According to HSE06 hybrid DFT, rhombohedral Mg3ZnSe4 (R-3m, rhombohedral) (P = 5 GPa) has a calculated electronic band gap of 1.8 eV.
According to r2SCAN meta-GGA, tetragonal YMg4Ga2 (P42/mnm, tetragonal) has a calculated electronic band gap of 0.0 eV.
At the HSE06 hybrid DFT level, triclinic C6H14N4O6Zn (P-1, triclinic) shows a calculated electronic band gap of 6.6 eV.
At the WC level, trigonal Ca3SSe2 (P-3m1, trigonal) (P = 1 GPa) shows a calculated electronic band gap of 1.9 eV.